Computed values

Within r2SCAN+rVV10, CaY₂Te₄ (space group Fd3̄m, No. 227) is found to have a total spin moment of 0.00 μB/formula unit.
CsNi₃S₄ (space group P6/mmm, No. 191) was studied in r2SCAN+rVV10 (remark: the magnetic order is undecided), where its total magnetic moment equals 1.00 μB per formula unit.
LuYFe₃Co (space group P6₃mc, No. 186) was studied in DFT-r2SCAN, where its net magnetisation per formula unit equals 7.11 μ_B.
Within DFT-r2SCAN, RbTlNpF₆ (space group P3̄1c, No. 163) is found to have a total spin moment of 0.00 μB per formula unit.
Within DFT-r2SCAN, BaPt (space group P63/mmc) is found to have a net magnetic moment of 0.00 μB/formula unit.
MnS (space group I-4m2) was studied in r2SCAN+rVV10, where its net moment equals 0.00 μB/formula unit.
CrHfSbO₆ (space group P2₁/c, No. 14) was studied in r2SCAN+U, where its magnetic moment equals 0.00 μB per formula unit.
Within DFT-r2SCAN, Pu₂Pt₂Sn (space group P4/mbm, No. 127) is found to have a total magnetic moment of 0.00 μB/formula unit.
Bi₂InO₄I (space group P4/mmm, No. 123) was studied in DFT-r2SCAN, where its net magnetic moment equals 0.00 μB/formula unit.
cubic GaMo₄S₈ was studied in r2SCAN+D4, where its total magnetic moment per formula unit equals 1.00 μB.
CaMn2O5 (space group Pmmn) was studied in AM05, where its net moment per formula unit equals 0.00 μB.
Cs₃Zn₄Sb₅O₁₈ (space group C2/m, No. 12) was studied in r2SCAN+rVV10, where its total spin moment equals 0.00 μB per formula unit.
Within r2SCAN+U, MgRu2O6 (space group P42/mnm) is found to have a total spin moment per formula unit of 0.00 μB.
disodium cyanamide (space group C2/m, No. 12) was studied in DFT-r2SCAN, where its magnetic moment per formula unit equals 0.00 μB.
tricobalt tetraselenide (space group C2/m, No. 12) was studied in r2SCAN+rVV10, where its total spin moment equals 0.00 μB per formula unit.
Within HISS, VO₂At (space group Cmcm, No. 63) (remark: another spin order may be lower) is found to have a total spin moment per formula unit of 0.6 μB.
Within DFT-r2SCAN, Ta₃Ge (space group I4̄, No. 82) is found to have a magnetic moment of 0.00 μB per formula unit.
tellurium trioxide (space group R3̄, No. 148) was studied in DFT-PBE, where its net moment per formula unit equals 0.00 μB.
CuCr₂Se₄ (space group P3̄m1, No. 164) was studied in DFT-r2SCAN, where its total moment μ_tot equals 5.09 μB per formula unit.
Within r2SCAN+rVV10, RbPbAt₃ (space group R3c, No. 161) is found to have a total magnetic moment of 0.00 μB/formula unit.
SrHf₃S₆ (space group C2/m, No. 12) was studied in DFT-PBEsol, where its net moment per formula unit equals 0.00 μB.
KSrCl₃ (space group Pnma, No. 62) was studied in r2SCAN+rVV10, where its magnetic moment per formula unit equals 0.00 μB.
InGaF4 (space group Pnma) was studied in DFT-r2SCAN, where its magnetic moment equals 0.00 μB/formula unit.
FeMoCl₆ (space group R3̄, No. 148) was studied in r2SCAN+U+rVV10, where its net magnetic moment equals 2.0 μB/formula unit.